[r²SCAN] MnFe4Ga (P-1): mean Bader effective charge QB of Mn = 0.30 e, mean Bader effective charge QB of Fe = -0.02 e, mean Bader effective charge QB of Ga = -0.21 e
[r²SCAN] Pd4Si (P4/nbm): interband part of Im ε(ω) at a photon energy of 3 eV = 10, interband part of Im ε(ω) at a photon energy of 5 eV = 6.1
[r2SCAN+U shifted to the HSE06 gap] ScVO3 (R-3): long-wavelength refractive index = 2.14, high-frequency dielectric constant ε∞ = 4.56, optical constant n at 589 nm = 2.23, birefringence Δn at long wavelengths = 0.102, birefringence at 589 nm = 0.144, Abbe number Vd = 11
[r²SCAN] Ca2AuGa2 (C2/m): N_3d(EF) of Ca in states/(eV·Ca atom) = 0.43, N_5d(EF) of Au in states/(eV·Au atom) = 0.095, N_4s(EF) of Ga in states/(eV·Ga atom) = 0.030, N_4p(EF) of Ga in states/(eV·Ga atom) = 0.81
[r2SCAN+U+rVV10] lithiophorite (LiMn3Al2O6(OH)6): largest on-site spin moment (sphere-integrated) = 3.37 Bohr magnetons
[r²SCAN] amorphous Zr60Ta34Si6 (remark: a learned potential made the glass; this method failed its lab check): total thermal conductivity at 100 K = 2.02 W/m-K, total thermal conductivity at 150 K = 2.87 W/m-K, total thermal conductivity at 200 K = 3.70 W/m-K, total thermal conductivity at 250 K = 4.53 W/m-K, total thermal conductivity at 400 K = 7.03 W/m-K, total thermal conductivity at 500 K = 8.73 W/m-K
[r2SCAN+rVV10] NaAg3ZrTe4 (P-43m): electron DOS effective mass = 3.5 m0, electron effective density of states (Nc) at 300 K = 1.7e+20 cm⁻³, energy of the next conduction band above the lowest one = 0.22 eV, hole mass = 0.65 m0, density of states effective mass of holes = 1.5 m0, valence band effective density of states Nv at 300 K = 4.8e+19 cm⁻³
[GW (G0W0 from r2SCAN)] Ba3CdTa2O9 (P-3m1): calculated direct gap Eg^dir = 5.73 eV, spectral weight of the quasiparticle peak at the VBM = 0.77, Z factor at the conduction band edge = 0.81, calculated Eg (with SOC) = 5.41 eV, calculated Eg^dir (with SOC) = 5.56 eV
[r²SCAN] Sr2Zn2Ga (C2/m): G-modulus = 20.2 GPa, tensile modulus = 50.3 GPa, ν = 0.25, density = 4.70 g/cm3, bulk modulus B = 32.2 GPa, universal elastic anisotropy index = 0.40
[r²SCAN] Cr5Si (Cmmm): mean atomic volume = 12 Å³ per atom
[HSE06] TaNiGe (Pnma), (001) facet, 14.2 Å film: calculated band gap = 0.0 eV
[HSE06] Sc2SnAs (R-3m): density of electronic states g(E) within roughly 0.4 eV on either side of the Fermi level = 0.294 states/eV per atom
[r²SCAN] inverse perovskite Ti3InC: ρph(300 K) along the best-conducting direction (r2SCAN) = 43.12 μΩ·cm
[r²SCAN] RbPuF5 (C2/c): net magnetic moment μ = 0.6 μB per atom
[r²SCAN] LaAg2F8 (I422): mean Bader effective charge QB of Ag = 1.41 e, mean Bader effective charge QB of La = 2.41 e, mean Bader effective charge QB of F = -0.65 e
[r2SCAN with HSE06 band edges] crystalline CuMo on amorphous HfO2 (remark: a learned potential made the glass; doubtful): ΦBp = 4.082 eV
[r2SCAN with HSE06 band edges] palladium monosilicide/AlGaAs2(001) interface (remark: this method failed a lab check: a barrier's change between two contacts on one III–V crystal; this method failed a lab check: a barrier's change between two nitrides or other such compounds on Si or Ge): ΦBn = 1.03 eV, ΦBp = 0.71 eV
[rev-vdW-DF2] Ge2Bi3SbTe8 (Cm): alloy formation enthalpy from the R3m parent compounds GeSb2Te4 and GeBi2Te4 = 0.749 meV per atom
[r²SCAN] BaNi2In2 (C2/m): electric field gradient (EFG) Vzz at barium nuclei = -7.76 ×10²¹ V/m², Ba-site field-gradient asymmetry parameter = 0.40, size of the Ba NMR quadrupolar coupling CQ = 44.3 MHz, highest zero-field quadrupole resonance frequency of the Ba nuclei = 22.7 MHz, electric field gradient (EFG) Vzz at nickel nuclei = 2.85 ×10²¹ V/m², Ni-site field-gradient asymmetry parameter = 0.29
[r2SCAN+U] Li2FeAuO4 (P2/m): largest local moment = 3.97 Bohr magnetons, net magnetization = 0.00 T, energy advantage of parallel spin alignment over the best alternative arrangement = -5 meV per magnetic atom
[r²SCAN] Ca6Rh2Pd (Immm): net magnetization = 0.014 T, degree of spin polarisation at the Fermi energy = 12 %
[r2SCAN+rVV10] Ba2MgS3 (Pnma): stiffness coefficient c44 = 28.0 GPa, stiffness coefficient c55 = 27.2 GPa, stiffness coefficient c66 = 34.2 GPa
[r²SCAN] BaNbS3 (P6_3/mmc): E_f = -1.7 eV per atom
[r²SCAN] Na3InO3 (P-1): net magnetic moment μ = 0.0 μB per atom